Computed values

orthorhombic Y3Hf3N7 (Cmcm, No. 63) by r2SCAN+rVV10 => cell volume V (52 atoms) 682.2 Å³
monoclinic ZrTiAu2Al2 (C2/m, No. 12) by PBEsol => volume of the unit cell 203.3 Å³, number of atoms in the cell 12, volume per atom 16.94 Å³
cubic Y2Si2O7 (Fd-3m, No. 227) by LDA => conventional cell volume (88 atoms) 867.2 Å³
BaLa3Mn4O12 (I4/mmm) by r2SCAN => cell volume (Z = 2) 474.0 Å³
cubic YbP (Fm-3m, No. 225) by r2SCAN+D4 => unit cell volume (8 atoms) 174.5 Å³, volume per atom 21.81 Å³
trigonal Mg3Sn3S5Se (P3m1, No. 156) by PBEsol => unit-cell volume (Z = 1) 254.3 Å³
monoclinic ScSbS3 (P21/m, No. 11) by HSE06 => unit cell volume (Z = 2) 252.4 Å³, volume per atom 25.24 Å³
tetragonal TmPd6Bi (P4/mmm, No. 123) by r2SCAN => volume of the conventional unit cell 135.5 Å³, number of formula units Z 1, volume per atom 16.94 Å³
cubic SiSn (Pm-3m, No. 221) by GFN1-xTB (tight binding) => volume of the unit cell 34.40 Å³, number of formula units Z 1
rhombohedral K2BaMo2O8 (R3m, No. 160) by r2SCAN+rVV10 => volume of the unit cell (hexagonal axes) 643.1 Å³, number of formula units Z 3
NdCuO3 (R-3c) by r2SCAN+U => conventional cell volume (hexagonal axes) 336.3 Å³, number of atoms in the cell 30
trigonal W2Ge (P-31m, No. 162) by TM => conventional cell volume (Z = 3) 164.3 Å³
tetragonal LaIr2B2C (I4/mmm, No. 139) by r2SCAN+SOC => unit-cell volume (12 atoms) 157.4 Å³
Sn5GeSi6N16 (P1) by HSE06 => volume of the conventional unit cell 362.0 Å³, number of formula units Z 1
tetragonal USbTe (I4/mmm, No. 139) by LDA => volume of the unit cell 310.1 Å³, number of formula units Z 4, volume per atom 25.84 Å³
Y2Ru3PtSi4 (P-4m2) by r2SCAN => volume of the unit cell 165.5 Å³, number of formula units Z 1
hexagonal YCo5 (P6/mmm, No. 191) by r2SCAN => volume of the unit cell 82.62 Å³, number of atoms in the cell 6
Nb2Cr (I4/mcm) by r2SCAN+rVV10 => unit cell volume 195.7 Å³, number of formula units Z 4
orthorhombic VAg3Au (Cmcm, No. 63) by PBEsol (remark: not the ground state; doubtful) => volume of the unit cell 319.5 Å³, number of atoms in the cell 20
trigonal Ti5Si2N8 (P-3m1, No. 164) by r2SCAN => cell volume 148.9 Å³, number of atoms in the cell 15
Mg12NiGeSi4 (P-62m) by PBE => conventional cell volume 346.9 Å³, number of atoms in the cell 18
SrPtGe3 (I4mm) by r2SCAN => unit cell volume 206.1 Å³, number of atoms in the cell 10
hexagonal Ag5Sn (P-62m, No. 189) by PBEsol => volume of the unit cell 105.5 Å³, number of atoms in the cell 6, volume per atom 17.59 Å³
ScTiN2 (P4/mmm) by SevenNet-0 (machine-learned potential) => cell volume V 41.82 Å³, number of atoms in the cell 4